| crystal | symmetry | system | method | remark | defect formation energy [eV] |
|---|---|---|---|---|---|
| ordered Sc0.4In0.4Ga0.2N | R-3m, No. 166 | neutral N vacancy (V_N) (next to 6 In), 30-atom cell, chemical potentials of the pure elements | DFT-HSE06 | doubtful: it includes the strain energy of another functional's geometry | 2.4 |
| Ti2ZrO6 | P1, No. 1 | neutral O vacancy (V_O), in the oxygen-rich limit | DFT-r2SCAN | - | 5.5 |
| CdPb2SSe2 | I4mm, No. 107 | neutral Pb interstitial (Pb_i), 30-atom cell, chemical potentials of the pure elements | DFT-HSE06 | doubtful: it includes the strain energy of another functional's geometry | 3.2 |
| GaRh2V | P4/mmm, No. 123 | neutral Ga antisite on the Rh site (Ga_Rh), 32-atom cell, chemical potentials of the pure elements | DFT-r2SCAN | - | 1.1 |
| BiFe2Ba3O9 | P-3m1, No. 164 | neutral Fe vacancy (V_Fe), 30-atom cell, chemical potentials of the pure elements | r2SCAN+rVV10 | doubtful: it includes the strain energy of another functional's geometry | 6.2 |
| IrGeSe | P-1, No. 2 | neutral Se vacancy (V_Se), 36-atom cell, chemical potentials of the pure elements | PET-OMat-S+D3(BJ) (machine-learned potential) | - | 3.6 |
| Al6CoRu5 | P4/mmm, No. 123 | neutral Ru vacancy (V_Ru) (site 3 of 3), 24-atom cell, chemical potentials of the pure elements | r2SCAN+SOC | - | 1.5 |
| AgPt9Fe2 | P4/mmm, No. 123 | neutral Ag vacancy (V_Ag), 48-atom cell, chemical potentials of the pure elements | DFT-PBEsol | - | 1.0 |
| Ag2CdSiSeTe3 | Cm | neutral Si vacancy, 32-atom cell, from the pure elements | MACE-MPA-0 (machine-learned potential) | - | 2.0 |
| ordered Ba0.5Ca0.5IrN | P-4m2, No. 115 | neutral Ir interstitial (Ir_i), 24-atom cell, chemical potentials of the pure elements | r2SCAN+D3(BJ)-ATM+SOC | doubtful: it includes the strain energy of another functional's geometry | 3.4 |
| Tl2SiSe3 | P-1 | neutral Se vacancy, Se-rich | DFT-r2SCAN | - | 1.9 |
| ordered Hg0.5Zn0.5Se0.5Te0.5 | P3m1, No. 156 | neutral Zn vacancy (V_Zn) (next to 3 Se and 1 Te), 32-atom cell, chemical potentials of the pure elements | r2SCAN+SOC | - | 2.2 |
| IrPtBaGe2 | I-4m2, No. 119 | neutral Ir vacancy (V_Ir), 25-atom cell, chemical potentials of the pure elements | N12 | doubtful: it includes the strain energy of another functional's geometry | 1.2 |
| Ba3Ag8Ga3 | P-1 | neutral Ba vacancy (18-fold site), 28-atom cell, from the pure elements | DFT-PBEsol | - | 2.4 |
| Zr3Pd4 | R-3 | neutral Pd vacancy, site 3a at 0 0 0, Pd-rich | DFT-r2SCAN | - | 1.5 |
| Ga2PtRhTi2 | P-6m2, No. 187 | neutral Ti vacancy (V_Ti), 36-atom cell, chemical potentials of the pure elements | MACE-MPA-0 (machine-learned potential) | - | 2.1 |